Compound; Symmetry; Method; Result
indium gallium antimonide (InGaSb2); P3m1, no. 156; PW91; "unit-cell volume 132.3 Å³; number of formula units Z 1; volume per atom 33.08 Å³"
lutetium sulfide (Lu2S); P4/nmm, no. 129; r2SCAN; "unit-cell volume 138.2 Å³; number of formula units Z 2"
gold aluminum telluride (AuAlTe2); I-42d, no. 122; r2SCAN; unit cell volume (Z = 4) 480.3 Å³
WZr3Ge3Si5; P2, no. 3; r2SCAN; unit cell volume (12 atoms) 194.9 Å³
Ag2Y2SeSTe2; Cm, no. 8; MACE-MPA-0 (machine-learned potential); "volume of the conventional unit cell 431.8 Å³; number of formula units Z 2"
L11 CuPt; -; PET-MAD-S 1.6 (machine-learned potential); "unit cell volume (hexagonal axes) 81.62 Å³; number of formula units Z 3"
SnHfS2Se2; P-1, no. 2; HSE06+D3(BJ); "unit cell volume 139.5 Å³; number of formula units Z 1; volume per atom 23.25 Å³"
ZnBiPTe; R-3m, no. 166; rev-vdW-DF2; unit-cell volume (hexagonal axes, Z = 6) 626.5 Å³
Hf3Ge3N8; R3, no. 146; PET-OMat-S (machine-learned potential); cell volume V (hexagonal axes, Z = 3) 573.2 Å³
RhCuSbAs; P3m1; PBE; unit-cell volume (4 atoms) 74.82 Å³
La4PSe3; I4/mmm, no. 139; SevenNet-l3i5 (machine-learned potential); unit-cell volume (16 atoms) 453.5 Å³
Sc2W3O12; Pbcn; r2SCAN; "conventional cell volume 1250 Å³; number of atoms in the cell 68"
barium gallium aluminum silicide (Ba2Ga2AlSi); P-4m2, no. 115; PBEsol; "volume of the unit cell 159.9 Å³; number of atoms in the cell 6"
lithium ruthenium oxide (LiRuO3); P21/m, no. 11; LDA; unit cell volume (10 atoms) 108.6 Å³
strontium copper arsenide (SrCu2As2); P-3m1, no. 164; PET-OMAD-S (machine-learned potential); "volume of the conventional unit cell (Z = 1) 100.1 Å³; volume per atom 20.02 Å³"
Rb2SeS; Cmcm, no. 63; r2SCAN+rVV10; "unit cell volume 539.8 Å³; number of formula units Z 4; volume per atom 33.74 Å³"
tin sulfide (SnS2); Pa-3, no. 205; SevenNet-0 (machine-learned potential); "unit cell volume (12 atoms) 264.4 Å³; volume per atom 22.04 Å³"
Sr3Ru2O5Br2; I4/mmm; PBEsol; "unit cell volume 402.1 Å³; number of atoms in the cell 24; volume per atom 16.75 Å³"
zirconium titanium cobalt germanide (Zr3TiCo2Ge2); Pm, no. 6; PET-OMat-S (machine-learned potential); volume of the conventional unit cell (8 atoms) 137.1 Å³
Sn3Ge3Pb2; R3m; HSE06; "cell volume V (hexagonal axes) 765.4 Å³; number of formula units Z 3"
Zn2CdSSe2; Cm, no. 8; PET-OMAD-S (machine-learned potential); "unit cell volume 275.6 Å³; number of atoms in the cell 12"
Ti2CoAl3; P63/mmc; PET-OMat-S (machine-learned potential); cell volume (Z = 2) 178.7 Å³
dysprosium aluminum sulfide (Dy2AlS); Cmcm, no. 63; r2SCAN; unit-cell volume (16 atoms) 364.2 Å³
niobium iridium boride (NbIrB3); Cmcm, no. 63; PBEsol; "unit cell volume 189.3 Å³; number of formula units Z 4; volume per atom 9.466 Å³"